Computed values

According to r2SCAN, Sc3GaO (space group P63/mmc) has a ΔE_hull of 28 meV/atom, a cohesive energy of 5.16 eV/atom, a Fermi-level density of states of 0.59 per eV per atom, a γ_bare of 6.95 mJ/(mol K²) and a ρ_calc of 4.41 g/cc.

At the PBEsol+DMFT level, CuCN2 (space group Cmcm) shows an electronic heat capacity coefficient of 2.940 mJ/(mol K²).

According to r2SCAN, Ba4In3Mg (space group P4/mmm, No. 123) has a ΔE_hull of 62 meV/atom, a cohesive energy of 2.55 eV/atom, a Fermi-level density of states of 0.60 per eV per atom, a γ_bare of 11.28 mJ/(mol K²) and a ρ_calc of 4.82 g/cc.

At the r2SCAN level, F2Mn2OSe2Sr2 (space group I4/mmm, No. 139) shows an isochoric heat capacity CV at T = 50 K of 64.8 J/(mol K), an isochoric heat capacity CV at T = 100 K of 135.9 J/(mol K), an isochoric heat capacity CV at T = 200 K of 190.8 J/(mol K), an isochoric heat capacity CV at T = 298 K of 207.0 J/(mol K), an isochoric heat capacity CV at T = 600 K of 219.6 J/(mol K) and an isochoric heat capacity CV at T = 1000 K of 223.2 J/(mol K).

At the r2SCAN level, Ni3Sn2 in which bismuth replaces 1 of 8 tin atoms shows a relative volume change upon formation from the pure elements of -15.38 %, a heat of formation of -0.2116 eV/atom and a ΔE vs. competing phases of 0.0209 eV/atom.

At the r2SCAN level, La3FeGe2 (space group Pnma) shows a ΔE_hull of 122 meV/atom, a cohesive energy of 4.67 eV/atom, a Fermi-level density of states of 0.56 per eV per atom, a γ_bare of 7.98 mJ/(mol K²) and a ρ_calc of 6.34 g/cc.

At the PET-OMAD-S (machine-learned potential) level, NbPt (space group P4/mmm, No. 123) shows a standard entropy at 298.15 K of 71.46 J/(mol K).

At the r2SCAN+U level, β-NiO4U shows a vibrational entropy at 50 K of 9.0 J/(mol K), a vibrational entropy at 100 K of 32.4 J/(mol K), a vibrational entropy at 200 K of 85.2 J/(mol K), a vibrational entropy at 298 K of 129.0 J/(mol K), a vibrational entropy at 600 K of 220.8 J/(mol K) and a vibrational entropy at 1000 K of 294.0 J/(mol K).